[CHGNet 0.3.0 (machine-learned potential)] Pt3Al in Pm-3m, -0.8% biaxial strain in the (110) plane: volume per atom = 15.1 Å³/atom
[DFT (r2SCAN)] CaAuAl6 in No. 123: volume per atom = 19.8 Å³/atom
[r2SCAN+rVV10] C5H8FNO2 in No. 19: elastic stiffness C11 = 25.5 GPa, elastic stiffness C12 = 15.9 GPa, elastic stiffness C13 = 25.0 GPa, elastic stiffness C22 = 38.3 GPa, elastic stiffness C23 = 16.9 GPa, elastic stiffness C33 = 46.7 GPa
[r2SCAN+rVV10] orthorhombic silicon disulfide, calculated at 600 K: lattice thermal conductivity along [001] = 15 W m⁻¹ K⁻¹
[DFT (r2SCAN)] MnCu14Ge in No. 38: dNN(Cu–Cu) = 2.51 Å, shortest Cu–Ge distance = 2.54 Å, shortest Mn–Ge distance = 2.55 Å
[DFT (PBEsol)] Sc2TiTe4 in No. 65, lattice parameters set to Sc2HfTe4 values: density of states within about 0.2 eV of the Fermi energy = 0.644 states/eV per atom, spin polarisation near the Fermi level = 44.42 %, maximum site-projected spin moment = 0.820 μ_B
[r2SCAN with HSE06 band edges] Si(001)/BaSi6 interface (remark: this method failed its lab check): Ec − EF at the interface = 0.58 eV, EF − Ev at the interface = 0.54 eV
[DFT (r2SCAN)] YFeAl3 in Pnma: average iron spin moment with its induced spin polarisation included = 1.84 μ_B
[SCAN+rVV10] ZrGeC2 in No. 156, lattice parameters set to ZrSiC2 values: calculated energy gap = 1.35 eV
[DFT (r2SCAN)] A15 Mo3Sn in No. 223, +0.8% equibiaxial strain in (110): density of states within about 0.2 eV of the Fermi energy = 0.571 states/eV per atom, E_strain = 2.586 meV/atom, direction-averaged in-plane stress σip (positive for tension) = 3.107 GPa
[hybrid DFT (HSE06)] Ba4SrAu2O8 in No. 139: ΔHf = -1.93 eV per atom
[r2SCAN+rVV10 with HSE06 band edges] BaPtCl6 (barium chloroplatinate) in No. 15, native barium interstitial (Ba_i) (remark: further charges may be stable): zero-phonon line for hole capture in charge state +1 = 1.49 eV, relaxation energy E_rel (hole capture, initial charge +1) = 0.81 eV, mean phonon energy Eph for capture of a hole by the +1 charge state = 25 meV, lower limit on the Huang–Rhys factor for hole capture by a center of charge +1 = 32.5, classical barrier height Eb for nonradiative h⁺ capture at q = +1 = 0.14 eV, Eem (radiative h⁺ capture, initial charge +1) = 0.68 eV
[hybrid DFT (HSE06)] Ba3As14 in No. 14, sulfur dopant on an arsenic site (S_As), at (0.39, 0.56, 0.82) on a 4e lattice site: (1+/0) charge transition level above the VBM = 1.10 eV, (1+/0) charge transition level below the CBM = 0.65 eV, (0/1−) charge transition level above the VBM = 1.39 eV, (0/1−) charge transition level below the CBM = 0.37 eV
[DFT (PBEsol)] CsKScBiTe4 in P2/m: softest optical mode frequency at q = 0 (negative if unstable) = 32.33 1/cm, orientationally averaged electronic relative permittivity εr,∞ = 9.879, polarization-averaged long-wavelength refractive index = 3.143
[DFT (r2SCAN)] RbNaMgBr3Cl in No. 26: elastic shear modulus = 13 GPa, Young's modulus E = 32 GPa
[PET-MAD-S 1.6 (machine-learned potential)] Cs3RbCu2P2 in No. 6: softest optical mode frequency at q = 0 (negative if unstable) = 43.95 1/cm
[DFT (r2SCAN)] Sr3CaHf4O12 in No. 6: maximum thickness-shear electromechanical coupling coefficient k² = 0.2 %, thin-film piezo coefficient e31f (max.) = 0.40 C/m2, largest energy harvesting figure of merit e31,f²/ε = 0.61 GPa
[r2SCAN+rVV10] Rb2Hg3UBr6 in C2/m: saturation magnetisation μ_0M_s = 0.051 T
[r2SCAN+rVV10 with HSE06 band edges] PtOF2 in Pca21, O on F's site, site 4a at 0.16 0.73 0.17 (remark: further charges may be stable): zero-phonon line for hole capture in charge state -1 = 1.93 eV, relaxation energy E_rel (hole capture, initial charge -1) = 0.17 eV, mean phonon energy Eph for capture of a hole by the -1 charge state = 48 meV, lower limit on the Huang–Rhys factor for hole capture by a center of charge -1 = 3.6, classical barrier height Eb for nonradiative h⁺ capture at q = -1 = 4.46 eV, Eem (radiative h⁺ capture, initial charge -1) = 1.75 eV
[r2SCAN+rVV10 and r2SCAN] AgCdAlTe3 in No. 8 (remark: signs depend on the cell's orientation): piezoelectric matrix element e11 (stress-charge form) = 0.17 C/m2, piezoelectric matrix element e12 (stress-charge form) = -0.06 C/m2, piezoelectric matrix element e13 (stress-charge form) = -0.05 C/m2, piezoelectric matrix element e15 (stress-charge form) = -0.04 C/m2, piezoelectric matrix element e24 (stress-charge form) = 0.00 C/m2, piezoelectric matrix element e26 (stress-charge form) = -0.04 C/m2
[r2SCAN+rVV10] Sc3MgPtP5 in R3m: volume per atom = 18.3 Å³/atom
[DFT (r2SCAN)] RbIn3Cr2O8(OH)6 in No. 166: average electron effective mass = 8.30 m_0
[PBEsol+DMFT] V3Co in No. 223: highest long-lived on-site d-electron moment in the paramagnetic (PM) phase = 0.148 μ_B, largest instantaneous d-shell moment m_inst = 1.871 μ_B, m*/m_band = 1.315
[DFT (r2SCAN)] CaZnSiO4 in No. 63: band gap pressure coefficient = 34.3 meV/GPa, calculated dE_g/d ln V = -4.38 eV, calculated aV (lowest direct gap) = -4.17 eV, hydrostatic bulk modulus = 128 GPa
[DFT (r2SCAN)] Ni2Al3In in No. 224: ρ_calc = 5.370 g/cm³, mean NN distance = 2.505 Å, unit cell dimension a = 5.786 Å, average distance from In to its 4 nearest neighbors = 2.505 Å, average distance from Al to its 4 nearest neighbors = 2.505 Å
[HSE06+SOC] LaInOSe2 in No. 129, conduction-band electrons: maximum power factor divided by relaxation time at 300 K = 7.1 ×10¹⁰ W/(m K² s), maximum power factor divided by relaxation time at 600 K = 23 ×10¹⁰ W/(m K² s), maximum power factor divided by relaxation time at 900 K = 44 ×10¹⁰ W/(m K² s)
[hybrid DFT (HSE06)] Mg2GeO4 in Fd-3m, at 7.5 GPa: unit cell dimension a = 8.137 Å, ρ_calc = 4.567 g/cm³, mean NN distance = 1.840 Å, minimum distance from O to its nearest neighbors = 1.762 Å, longest O–neighbour distance in the first coordination sphere = 1.762 Å, (V − V0)/V0 = -3.775 % [experimental value: Mg2GeO4 (spinel, Fd-3m): a = 8.255 Å (high-pressure phase); Mg2GeO4 (spinel, Fd-3m) at ambient pressure: density = 4.389 g/cm³ (single crystal, 298 K)]
[PET-OMat-S (machine-learned potential)] YInSe2 in No. 160: bulk elastic modulus = 36 GPa
[optB88-vdW] Sc2TaCo3 in No. 65: ρ_calc = 8.34 g/cm³
[DFT (r2SCAN)] NiGe2 (nickel digermanide) in No. 225: bulk elastic modulus = 123 GPa
[r2SCAN+rVV10] Sr5Bi3 in No. 193: volume scaling exponent of the magnetic moment = -0.15, hydrostatic bulk modulus = 29.5 GPa
[DFT (r2SCAN)] LiNb13O33 in No. 12: E_hull = 22 meV/atom, cohesive energy = 6.67 eV per atom, ρ_calc = 4.37 g/cm³